Computed values

Compound; Space group; System; Theory; Remark; Calculated band gap [eV]
CsYbGeTe3; Cmcm; -; r²SCAN+rVV10; -; 0.00
Li₉BiSb₂; Immm, orthorhombic; (001) biaxial strain, ε = -1.5%; evGW@r²SCAN; doubtful: the k-mesh, or the interpolation on it, may be too coarse; 1.23